Computed values

We ran r²SCAN on RbCoOsP2 (I-4m2, no. 119) and found that its electrons per atom (filled shells, P 3p) is 3.7 and its band centre from the Fermi level (filled shells, P 3p) is -4.11 eV. When Fe3Pd4Au (Pmma, no. 51) is calculated with r2SCAN + spin-orbit coupling, the spin magnetisation is 1.11 T. We ran r²SCAN on La2Ir3CuGa4 (P-4m2) and found that its field gradient Vzz (La) is 5.33 ×10²¹ V/m², its field gradient's asymmetry (La) is 0.64, its quadrupole coupling size (La) is 26.6 MHz, its highest NQR line (La) is 5.44 MHz, its field gradient Vzz (Cu) is 4.45 ×10²¹ V/m² and its field gradient's asymmetry (Cu) is 0.00. We ran PBEsol on Ag2CdGeTe4 (I-42m, no. 121) and found that its formation energy is -0.1 eV per atom. When KNpF8 (P4/nmm, no. 129) is calculated with r²SCAN, the computed band gap is 2.1 eV. We ran r²SCAN on MgAu2Al3 (Pmc2_1, no. 26) and found that its electrons per atom (filled shells, Au 5d) is 9.6, its band centre from the Fermi level (filled shells, Au 5d) is -6.06 eV, its electrons per atom (filled shells, Al 3p) is 2.4 and its band centre from the Fermi level (filled shells, Al 3p) is -4.07 eV. We ran r2SCAN+rVV10 on P63/mmc Ta4AlC3(0001) on Fm-3m CaSe(100) and found that its shortest distance across is 2.75 Å and its interface dipole is 2.47 eV. We ran SevenNet-0 (machine-learned potential) on Pb2SnSe2Te (P-3m1) (+1.5% biaxial strain in the (10-10) plane) and found that its energy relative to the unstrained cell is 2.344 meV/atom and its mean in-plane stress, positive in tension is 0.823 GPa.